DFT results

With r2SCAN+rVV10 with HSE06 band edges, we obtain for ZrIr<sub>3</sub>(111) on gallium arsenate (0001) (remark: this method failed a lab check: a barrier's change between two metals on one substrate) a barrier height Φ<sub>Bn</sub> of 0.928 eV and a barrier height Φ<sub>Bp</sub> of 4.38 eV.
Calculations on orthorhombic Ni<sub>2</sub>CrSe<sub>4</sub> (space group Imma) with r²SCAN yield a zz component of the Cr electric-field-gradient tensor in its principal axis system of 0.92 ×10²¹ V/m², a Cr quadrupolar asymmetry parameter η<sub>Q</sub> of 0.75, a magnitude of the Cr quadrupole coupling constant of 3.33 MHz and a highest ν<sub>NQR</sub>(Cr) of 1.82 MHz.
Calculations on orthorhombic SrZn<sub>2</sub>O<sub>3</sub> (space group Immm) with PBEsol yield a Debye temperature from elastic constants of 446.4 K and a m<sub>h</sub>* (harmonic average over directions) of 1.006 mₑ.
With HSE06, we obtain for orthorhombic Cs<sub>2</sub>LiInAs<sub>2</sub> (space group Ibam) a calculated band gap of 1.65 eV.
Calculations on CaCu5-type SrCu5 (space group P6/mmm) with r²SCAN yield a plasma energy ħω_p along a of 4.8 eV and a plasma energy along the c axis of 7.5 eV.
With HSE06, we obtain for BaSrCaFeO6 (space group F-43m) a calculated single-spin-channel band gap of 3.19 eV.
Calculations on Ru substituting for Fe (site 1 of 2) in Fe4Ir7Ni (space group P-3m1) (6.25% Ru) with r²SCAN (remark: doubtful) yield an a-axis lattice constant of 2.689 Å, a c of 25.71 Å, an average distance from the dopant site to its 12 nearest neighbors of 2.668 Å and a volumetric strain based on volume per atom of 0.023 %.
Calculations on orthorhombic Mg<sub>3</sub>Se<sub>2</sub>S (space group Immm) with r²SCAN yield a cell volume per atom of 19.5 Å3/atom.
Calculations on CuScS2 (space group C2/m) (at 600 K) with r²SCAN yield an a-axis κ<sub>ph</sub> within one 100 nm crystallite of 1.1 W/mK, a b-axis κ<sub>ph</sub> within one 100 nm crystallite of 1.6 W/mK and a c-axis κ<sub>ph</sub> within one 100 nm crystallite of 1.1 W/mK.
With HSE06, we obtain for a 2D sheet of Ge<sub>2</sub>Bi<sub>2</sub>Se<sub>5</sub> (+1% biaxial strain in its plane) (remark: doubtful: the cell may not be fully relaxed) an electron affinity of 4.93 eV.
Calculations on tetragonal Y<sub>6</sub>Sc<sub>2</sub>Ag (space group P4<sub>2</sub>/mnm) with r²SCAN yield a zz component of the Sc electric-field-gradient tensor in its principal axis system of 0.88 ×10²¹ V/m², a Sc quadrupolar asymmetry parameter η<sub>Q</sub> of 0.66, a magnitude of the Sc quadrupole coupling constant of 4.66 MHz, a highest ν<sub>NQR</sub>(Sc) of 0.953 MHz, a zz component of the Ag electric-field-gradient tensor in its principal axis system of 1.21 ×10²¹ V/m² and an Ag quadrupolar asymmetry parameter η<sub>Q</sub> of 0.59.
With PET-MAD-S 1.6 (machine-learned potential), we obtain for orthorhombic ordered AlP<sub>0.5</sub>As<sub>0.5</sub> (space group Pmc2<sub>1</sub>) (at 6 GPa) a cell volume per atom of 20.3 Å3/atom.